an independent-particle absorption spectrum with spin-orbit coupling (r²SCAN, with HSE06's shift) run on scheelite-type silver(I) perrhenate, gap: HSE06, wavelength: 1550, thickness: 500 finished: calculated optical absorption edge minus bandgap (with SOC) = 0.13 eV, index of refraction at λ = 1550 nm with spin–orbit interaction = 2.18, birefringence Δn at 1550 nm including spin-orbit coupling = 0.035
an independent-particle absorption spectrum with spin-orbit coupling (r²SCAN, with HSE06's shift) run on trigonal WLuSe2Br3 (space group P3), gap: HSE06, wavelength: 589, thickness: 500 finished: calculated optical absorption edge minus bandgap (with SOC) = 0.00 eV, index of refraction at λ = 589 nm with spin–orbit interaction = 2.92, birefringence Δn at 589 nm including spin-orbit coupling = 0.821
an independent-particle absorption spectrum with spin-orbit coupling (r²SCAN, with HSE06's shift) run on monoclinic calcium actinium hafnium sulfide (CaAc2HfS6) (space group P21/c), gap: HSE06, wavelength: 589, thickness: 500 finished: calculated optical absorption edge minus bandgap (with SOC) = 0.18 eV, index of refraction at λ = 589 nm with spin–orbit interaction = 2.57, birefringence Δn at 589 nm including spin-orbit coupling = 0.055
an independent-particle absorption spectrum with spin-orbit coupling (r²SCAN, with HSE06's shift) run on orthorhombic sodium titanium selenide (Na4TiSe4) (space group Pnma), gap: HSE06, wavelength: 589, thickness: 500 finished: calculated optical absorption edge minus bandgap (with SOC) = 0.01 eV, index of refraction at λ = 589 nm with spin–orbit interaction = 2.35, birefringence Δn at 589 nm including spin-orbit coupling = 0.055